MACE-MPA-0 (machine-learned potential) gives NiCuSn [I4mm] a minimum optical phonon frequency ω_min at the Γ point (imaginary modes negative) of 131.4 cm^-1.
PET-MAD-S 1.6 (machine-learned potential) predicts that blue gold (AuIn2) ((111)-plane biaxial strain: +3%, cell clamped out of plane) has a minimum optical phonon frequency ω_min at the Γ point (imaginary modes negative) of 92.39 cm^-1.
PET-OMAD-S (machine-learned potential) gives CdBe4S5 [R3m] a minimum optical phonon frequency ω_min at the Γ point (imaginary modes negative) of 51.16 cm^-1.
r2SCAN predicts that WMoBSi [P3m1] has a minimum optical phonon frequency ω_min at the Γ point (imaginary modes negative) of 172.0 cm^-1.
PET-OMat-S (machine-learned potential) gives Al4PAs3 [R3m] a minimum optical phonon frequency ω_min at the Γ point (imaginary modes negative) of 59.82 cm^-1.
PBEsol gives LiNi2Sn [Fm-3m] a minimum optical phonon frequency ω_min at the Γ point (imaginary modes negative) of 156.2 cm^-1.
PBEsol gives antifluorite beryllium carbide (ε_biax = +1.5% in the (001) plane) a minimum optical phonon frequency ω_min at the Γ point (imaginary modes negative) of 615.3 cm^-1, a Tr(κ_L)/3 at 300 K of 93.33 W m⁻¹ K⁻¹, a basal-plane (⊥ c) lattice thermal conductivity at T = 300 K of 94.53 W m⁻¹ K⁻¹, a lattice thermal conductivity parallel to c (300 K) of 90.95 W m⁻¹ K⁻¹ and a mean phonon thermal conductivity κ_ph at 300 K, excluding phonon-isotope scattering of 94.37 W m⁻¹ K⁻¹. As measured, unstrained Be2C (CaF2 type, Fm-3m) has a thermal conductivity of 21 W/(m K). As measured, unstrained Be2C (cubic, Fm-3m) has a thermal conductivity of 20.9 W/(m K).
PET-OMAD-S (machine-learned potential) predicts that TiSiO4 (titanium orthosilicate) [F-43m] has a minimum optical phonon frequency ω_min at the Γ point (imaginary modes negative) of 29.23 cm^-1.